1. tetragonal Na3PS4 in P-421c: r2SCAN+rVV10 unit cell volume 332.8 Å³, number of formula units Z 2, volume per atom 20.80 Å³
2. Al3PAs2 in P3m1: DFT-LDA unit cell volume 260.2 Å³, number of atoms in the cell 12
3. LuCo2 in #227: DFT-LDA cell volume V (Z = 8) 316.6 Å³
4. ZrPdNiAl in #216: r2SCAN meta-GGA conventional cell volume 246.5 Å³, number of atoms in the cell 16
5. Ba4Sr15O19 in #2: r2SCAN meta-GGA unit cell volume 685.5 Å³, number of formula units Z 1
6. Ti7VN8 in Fm-3m: r2SCAN meta-GGA unit cell volume (64 atoms) 603.5 Å³
7. Mg3In2AlP3Se2S in #31: r2SCAN meta-GGA conventional cell volume 587.3 Å³, number of formula units Z 2
8. UGeS in #129: DFT (PBEsol) cell volume V (6 atoms) 112.4 Å³
9. SeP2O6F2 in #147: rVV10 unit cell volume (11 atoms) 145.8 Å³
10. Mo6SbS8 in #148: DFT (PBEsol) unit cell volume (hexagonal axes, 45 atoms) 797.0 Å³
11. CuPt-ordered InGaP2: DFT (PBE) unit cell volume (hexagonal axes) 283.5 Å³, number of formula units Z 3
12. Sn2GeSiO8 in #44: r2SCAN+D3(BJ)-ATM unit cell volume (24 atoms) 246.4 Å³, volume per atom 10.27 Å³
13. Pd4In3Ga in Im-3m: DFT (PBEsol) cell volume V (16 atoms) 264.2 Å³
14. FeRu in #123: DFT (PBE) (remark: doubtful) cell volume (Z = 1) 24.37 Å³, volume per atom 12.18 Å³
15. CoIn5 in #140: r2SCAN meta-GGA cell volume (Z = 4) 530.9 Å³
16. ZnCr2O4 in Fd-3m: PBE+D3 cell volume V 577.9 Å³, number of formula units Z 8
17. TaNbC2 in P-4m2: DFT (PBEsol) conventional cell volume 55.15 Å³, number of formula units Z 1, volume per atom 13.79 Å³
18. Ga7AlP8 in #156: PET-MAD-S 1.6+D3(BJ) (machine-learned potential) unit cell volume 319.9 Å³, number of formula units Z 1
19. B2 AuMg in #221: rVV10 volume of the conventional unit cell 36.62 Å³, number of formula units Z 1, volume per atom 18.31 Å³
20. Sr4Ir in #43: r2SCAN meta-GGA unit cell volume (40 atoms) 1784 Å³
21. Au2O(SeO3)2 in #32: r2SCAN+rVV10 cell volume V (Z = 2) 313.7 Å³
22. GdSI in #59: r2SCAN+rVV10 unit-cell volume 209.3 Å³, number of formula units Z 2, volume per atom 34.89 Å³
23. Sr2HfSnO6 in #87: AM05 unit cell volume (Z = 2) 270.5 Å³
24. Al7C in R-3: r2SCAN meta-GGA cell volume V (hexagonal axes, Z = 18) 2136 Å³
25. ScHfZnGa in #99: rev-vdW-DF2 unit-cell volume 71.84 Å³, number of formula units Z 1
26. Y3AuZn2 in P-3m1: r2SCAN meta-GGA unit cell volume 136.6 Å³, number of atoms in the cell 6, volume per atom 22.77 Å³
27. Ti2Cu2GeSiSb2 in #115: WC conventional cell volume 133.6 Å³, number of formula units Z 1
28. WAlO4 in #71: r2SCAN meta-GGA unit cell volume (Z = 8) 487.6 Å³, volume per atom 10.16 Å³
29. Sc5AlN6 in #157: SevenNet-l3i5 (machine-learned potential) cell volume V (12 atoms) 156.1 Å³
30. AlO(OH) in #31: B3LYP unit-cell volume (Z = 2) 58.16 Å³, volume per atom 7.270 Å³
31. KHg(CN)2I in Cmcm: r2SCAN+rVV10 cell volume 670.0 Å³, number of atoms in the cell 28
32. Mn3Co6Sn2As in #65: r2SCAN meta-GGA cell volume V 608.2 Å³, number of atoms in the cell 48, volume per atom 12.67 Å³